DFT results

| Crystal | Symmetry | Case | Functional | Remark | Result |
|---|---|---|---|---|---|
| CaPtGa6 | P4/mmm | - | r2SCAN meta-GGA | - | formation energy from the elements -0.5 eV per atom |
| CrB-type BV | Cmcm | (001)-oriented surface, BV termination above BV | r2SCAN meta-GGA | - | surface energy σ 4.1 J m-2 |
| Ba2C6CaN6O6 | R-3 | substitutional manganese on the calcium site (Mn_Ca), in equilibrium with the phases into which the crystal would decompose | r2SCAN with HSE06 band edges | further charges may be stable | E_f(q = -2, EF = E_VBM) 12.76 eV |
| O2ScTl | R-3m | - | r2SCAN+rVV10 | - | formation energy from the elements -2.6 eV per atom |
| B2Mn2Rh | Cmmm | +1.5% shear strain between [010] and [001] | PBEsol+DMFT | - | calculated band gap Eg 0.0 eV |
| Cmc21 MoP2(010) on Pnma Cr3C(001) | - | - | r2SCAN+rVV10 | - | W_sep 4.97 J m-2; shortest nearest-neighbor distance across the interface 2.11 Å; CPD 0.45 eV |
| CuGa4 | Cmcm | - | r2SCAN meta-GGA | - | elastic modulus c11 133 GPa; elastic modulus c12 57.9 GPa; elastic modulus c13 48.5 GPa; elastic modulus c22 81.2 GPa; elastic modulus c23 73.9 GPa; elastic modulus c33 113 GPa |
| C16H14FeN2O4S | P-1 | - | r2SCAN+rVV10 | - | iron electric field gradient (Vzz) 3.19 ×10²¹ V/m²; EFG asymmetry parameter η at the Fe site 0.91; sulfur electric field gradient (Vzz) 18.2 ×10²¹ V/m²; EFG asymmetry parameter η at the S site 0.79; magnitude of e²qQ/h at the S site 30.5 MHz; highest NQR transition frequency for S 16.8 MHz |
| GaSb2Sm | C222_1 | - | r2SCAN+rVV10 | - | interband ε2 averaged over 800–2500 nm 23 |
| Ni2Co5Ru3 | Amm2 | - | SevenNet-l3i5 (machine-learned potential) | - | isotropic shear modulus μ (Hill approximation) 80.21 GPa; VRH Young's modulus 217.6 GPa; ω_max(Γ) of the simulation cell 305.9 cm⁻¹; ΔH_mix relative to NiRu4 (I4/mmm) and NiCo4 (I4/mmm) 56.55 meV atom⁻¹; VRH Poisson's ratio 0.356; longitudinal wave speed cL in a polycrystal 5.943 km s⁻¹ |
| CaSe3Y2 | P-3m1 | - | r2SCAN meta-GGA | - | Y 4d orbital occupancy per atom 2.2; Se 4p orbital occupancy per atom 4.9; EF-referenced center of mass of the occupied Se 4p partial DOS -5.00 eV |
| Ru2SbY5 | I4/mcm | - | r2SCAN meta-GGA | - | mean atomic volume 25 A^3/atom |